[r²SCAN] K₂LiAlF₆ (P-3m1): calculated density = 2.83 g cm⁻³, energy relative to competing phases = 57 meV/atom, cohesive energy Ec = 4.65 eV/atom; vs expt.: K2LiAlF6 (high-temperature form, P3m1): density 2.996 g/cm³ (single crystal, directly measured density)
[r²SCAN+rVV10] GeO₂ (Pna2₁): calculated density = 3.94 g cm⁻³, energy relative to competing phases = 129 meV/atom, cohesive energy Ec = 5.03 eV/atom; vs expt.: GeO2 (phase not stated): density 4.228 g/cm³ (given as specific gravity), cohesive energy 5.01 eV per atom (heats of formation)
[r²SCAN+rVV10] RbTiCl₄ (Cmcm): calculated density = 2.79 g cm⁻³, energy relative to competing phases = 65 meV/atom, cohesive energy Ec = 3.92 eV/atom
[GGA-PBE] HfTi₃Ge (I4/mmm): calculated density = 7.39 g cm⁻³, energy relative to competing phases = 2 meV/atom, cohesive energy Ec = 5.58 eV/atom, electronic DOS g(EF) = 1.02 per eV per atom
[r²SCAN] Ba₃Sr₂Ge₃ (Ima2): calculated density = 4.63 g cm⁻³, energy relative to competing phases = 49 meV/atom, cohesive energy Ec = 3.30 eV/atom, electronic DOS g(EF) = 0.37 per eV per atom
[r²SCAN] CsVBr3 (P63/mmc): calculated density = 4.38 g cm⁻³, energy relative to competing phases = -74 meV/atom, cohesive energy Ec = 3.53 eV/atom
[GGA-PBE] LiCuMnS₂ (P2/m): calculated density = 3.89 g cm⁻³, energy relative to competing phases = 13 meV/atom, cohesive energy Ec = 3.75 eV/atom
[r²SCAN] MnInSb2 (I-42d): calculated density = 5.31 g cm⁻³, energy relative to competing phases = 179 meV/atom, cohesive energy Ec = 2.74 eV/atom, electronic DOS g(EF) = 0.30 per eV per atom
[r²SCAN] LaYNi₂O₆ (P2₁): calculated density = 6.68 g cm⁻³, energy relative to competing phases = 14 meV/atom, cohesive energy Ec = 5.93 eV/atom
[r²SCAN] B₂O₃ (Cc): calculated density = 1.97 g cm⁻³, cohesive energy Ec = 6.70 eV/atom; vs expt.: B2O3 (amorphous): density 1.8 g/cm³; B2O3 (phase not stated): cohesive energy 748.81 kcal/mol (single crystal, 0 K)
[GGA-PBEsol] L12 Pt₃In (Pm-3m), -1% biaxial strain in the (001) plane: calculated density = 18.41 g cm⁻³, ⟨dNN⟩ = 2.795 angstrom, d_min(In–first shell) = 2.795 angstrom, longest In–X distance (X = first-shell neighbor) = 2.827 angstrom, strain perpendicular to the (001) plane = 1.229 %; vs expt.: unstrained Pt3In (yixunite, Pm-3m): density 18.33 g/cm³
[r²SCAN] Ca₅Si₂N₆ (C2/m): calculated density = 3.06 g cm⁻³, energy relative to competing phases = 18 meV/atom, cohesive energy Ec = 5.06 eV/atom
[r²SCAN] Ca₂HIO₆ (P1): calculated density = 3.65 g cm⁻³, energy relative to competing phases = 55 meV/atom, cohesive energy Ec = 4.21 eV/atom
[r²SCAN] Rb₃CuO₃ (Cmcm): calculated density = 4.07 g cm⁻³, energy relative to competing phases = 24 meV/atom, cohesive energy Ec = 3.22 eV/atom
[r²SCAN] Na₂Ni₃Fe₂O₁₀ (C2): calculated density = 4.15 g cm⁻³, energy relative to competing phases = 35 meV/atom, cohesive energy Ec = 4.51 eV/atom
[r²SCAN] BaP₂O₆ (Pna2₁): calculated density = 3.87 g cm⁻³, energy relative to competing phases = -20 meV/atom, cohesive energy Ec = 5.61 eV/atom; vs expt.: BaP2O6 (amorphous): density 3.66 g/cm³ (melt-quenched glass)
[r²SCAN] Li₂In₃ (P4/mmm): calculated density = 5.72 g cm⁻³, energy relative to competing phases = 62 meV/atom, cohesive energy Ec = 2.33 eV/atom, electronic DOS g(EF) = 0.32 per eV per atom
[r²SCAN] NaAcHg2 (Fm-3m), no spin: calculated density = 9.37 g cm⁻³, cohesive energy Ec = 1.83 eV/atom, electronic DOS g(EF) = 0.533 per eV per atom
[GGA-PBE] NiP2O6 (C2): calculated density = 1.43 g cm⁻³, cohesive energy Ec = 5.13 eV/atom
[r²SCAN+rVV10] Ag₃SBr₃Cl (C2): calculated density = 5.35 g cm⁻³, energy relative to competing phases = 28 meV/atom, cohesive energy Ec = 2.67 eV/atom
[r²SCAN] MnO (P42/mnm): calculated density = 4.35 g cm⁻³, energy relative to competing phases = 36 meV/atom, cohesive energy Ec = 4.90 eV/atom; vs expt.: MnO (Fm-3m): density 5.4 g/cm³ (given as specific gravity), cohesive energy 915.1 kJ/mol (298 K)
[GGA-PBE] CsSb₂F₇ (C2/c): calculated density = 4.14 g cm⁻³, energy relative to competing phases = -7 meV/atom, cohesive energy Ec = 3.90 eV/atom
[r²SCAN+D4] stibnite Sb₂S₃ (Pnma): calculated density = 4.53 g cm⁻³, energy relative to competing phases = -65 meV/atom; vs expt.: density 4.63 g/cm³ (stibnite, calculated from X-ray cell)
[r²SCAN] Na₃TiF₈ (Cmcm): calculated density = 2.80 g cm⁻³, energy relative to competing phases = 25 meV/atom, cohesive energy Ec = 4.32 eV/atom